| Formula | Symmetry | Theory | Volume of the unit cell [Å³] | Number of atoms in the cell | Volume per atom [Å³] |
|---|---|---|---|---|---|
| B2 PdCu | Pm-3m, #221 | AM05 | 25.83 | 2 | 12.92 |